First-principles data

We ran r²SCAN on Ba₃Ge₆O₁₂N₂ (space group P-3) (at 600 K) and found that its frequency below which heat is carried (50%) is 41 cm-1 and its frequency below which heat is carried (90%) is 294 cm-1. When ZnGeAsP (space group Cc) is calculated with r²SCAN, the strongest Raman line is 232 cm-1, the strongest Raman line percent of area is 27, the strongest Raman line efficiency is 4100 ×10⁻⁹ per cm per sr, the total Raman efficiency is 15000 ×10⁻⁹ per cm per sr and the mean electronic permittivity is 11.81. When orthorhombic perovskite NaMgF₃(010) covered by orthorhombic MoO₃(100) is calculated with r2SCAN+rVV10, the work of separation is 0.410 J/m², the shortest distance across is 2.25 Å and the interface dipole is -0.856 eV. When CaMoO3 (space group C2/c) is calculated with r2SCAN+U (remark: has imaginary modes), the most imaginary phonon frequency is -104 cm-1 and the highest phonon frequency is 750 cm-1. When LuLi₃I₆ (space group C2) is calculated with r2SCAN+rVV10 shifted to the HSE06 gap, the onset of direct absorption at 1 per μm is 4.62 eV, the calculated onset above band gap is 0.28 eV, the onset of direct absorption at 10 per μm is 4.78 eV, the direct absorption at 589 nm is 0.00 per μm and the efficiency of an ideal solar cell 0.5 μm thick by direct absorption is 0.0 %. We ran r2SCAN+U on CrSbPoO6 (space group P-31c) and found that its electron density of states mass is 1.4 m_e, its effective density of conduction states at 300 K is 4e+19 per cm³, its distance to the next conduction band of its spin is 0.00 eV, its hole mass is 5.6 m_e, its hole density of states mass is 6.8 m_e and its effective density of valence states at 300 K is 4.5e+20 per cm³. When Sn₂RuTh₆ (space group P-62m) is calculated with r²SCAN, the interband ε2 (0.5 eV) is 146, the interband ε2 (0.75 eV) is 91, the interband ε2 (1 eV) is 62, the interband ε2 (1.25 eV) is 43, the interband ε2 (1.5 eV) is 36 and the interband ε2 (2 eV) is 21. We ran r²SCAN on SnFeAg₂S₄ (space group I-42m) (at 300 K) and found that its lattice thermal conductivity (a) is 1.6 W/(m K), its lattice thermal conductivity (b) is 1.6 W/(m K) and its lattice thermal conductivity (c) is 0.96 W/(m K).